{"compound": "cesium lanthanum scandium sulfide Cs3LaSc2S6", "space_group": "Cm", "method": "HISS", "volume of the unit cell [Å³]": 670.2, "number of atoms in the cell": 24}
{"compound": "vanadium telluride VTe2", "space_group": "Pa-3", "method": "r2SCAN+rVV10", "unit cell volume (12 atoms) [Å³]": 307.9}
{"compound": "Nb-Ir-Ag-Al compound NbIrAgAl", "space_group": "F-43m", "method": "GGA-PBEsol", "unit cell volume [Å³]": 250.5, "number of atoms in the cell": 16, "volume per atom [Å³]": 15.65}
{"compound": "Ca2CrRh3", "space_group": "R-3m", "method": "SevenNet-0 (machine-learned potential)", "volume of the unit cell (hexagonal axes) [Å³]": 326.5, "number of formula units Z": 3}
{"compound": "HgVAsO6", "space_group": "P312", "method": "r²SCAN", "volume of the unit cell [Å³]": 104.1, "number of atoms in the cell": 9}
{"compound": "AlYPAs", "space_group": "R3m", "method": "GGA-PBEsol", "unit cell volume (hexagonal axes) [Å³]": 317.6, "number of atoms in the cell": 12}
{"compound": "Ca2NH", "space_group": "P-3m1", "method": "GGA-PBEsol", "volume of the unit cell (4 atoms) [Å³]": 63.54, "volume per atom [Å³]": 15.88}
{"compound": "scandium indium gallium nitride Sc3In3Ga2N8", "space_group": "P2/m", "method": "PET-OMat-S+D3(BJ) (machine-learned potential)", "unit cell volume [Å³]": 182.6, "number of formula units Z": 1}
{"compound": "Sr-Au-Al compound SrAu2Al3", "space_group": "P6/mmm", "method": "GGA-PBEsol", "unit-cell volume (Z = 1) [Å³]": 117.6}
{"compound": "Ge2SeS", "space_group": "P4/mmm", "method": "GGA-PBEsol", "cell volume V (4 atoms) [Å³]": 81.19}
{"compound": "Mn5Si3-type Zr5Si3", "space_group": "P63/mcm", "method": "r²SCAN", "volume of the conventional unit cell [Å³]": 308.6, "number of formula units Z": 2, "volume per atom [Å³]": 19.29}
{"compound": "HfAg2Br2Cl4", "space_group": "C2/m", "method": "PET-OMAD-S+D3(BJ) (machine-learned potential)", "unit cell volume [Å³]": 430.1, "number of atoms in the cell": 18}
{"compound": "nickel hafnium germanide Ni2HfGe2", "space_group": "P4/nmm", "method": "r2SCAN+rVV10", "cell volume V [Å³]": 142.9, "number of formula units Z": 2}
{"compound": "α-NbO2", "space_group": "I41/a", "method": "BLYP", "volume of the conventional unit cell (96 atoms) [Å³]": 1183}
{"compound": "AlB3N4", "space_group": "P-43m", "method": "TPSS", "unit-cell volume (8 atoms) [Å³]": 56.50}
{"compound": "AsScSeTe2", "space_group": "R3m", "method": "DFT-LDA", "unit-cell volume (hexagonal axes) [Å³]": 378.6, "number of formula units Z": 3}